Within DFT (r2SCAN), Au₂AgPd₂Sn in P4̄m2 is found to have a unit cell volume (Z = 1) of 120.1 Å³ and a volume per atom of 20.02 Å³.